Calculated properties

Calculations on InVCl3 (space group Imma) with a study of an altermagnet's splitting in HSE06 (with r²SCAN+U+rVV10's k-mesh correction) (remark: from a coarse k-mesh) yield a HSE06 mean altermagnetic band splitting of 0.022 eV. With a test of r²SCAN's magnetic order (no splitting calculated), we obtain for Li6CoCl8 (space group Fm-3m) a HSE06 mean altermagnetic band splitting of 0.000 eV. With a study of an altermagnet's splitting in HSE06 (with r²SCAN+U's k-mesh correction), we obtain for sodium manganese dioxide (space group I41/amd) (remark: from a coarse k-mesh) a HSE06 mean altermagnetic band splitting of 0.081 eV. With a study of an altermagnet's splitting in HSE06 (with r²SCAN's k-mesh correction), we obtain for RbMn2AsPo (space group I4mm) (remark: from a coarse k-mesh) a HSE06 mean altermagnetic band splitting of 0.274 eV. With a test of r²SCAN+rVV10's magnetic order (no splitting calculated), we obtain for CsYMnTe3 (space group Cmcm) a HSE06 mean altermagnetic band splitting of 0.000 eV. With a study of an altermagnet's splitting in HSE06 (with r²SCAN's k-mesh correction), we obtain for CsCuFe2S4 (space group Cm) a HSE06 mean altermagnetic band splitting of 0.110 eV.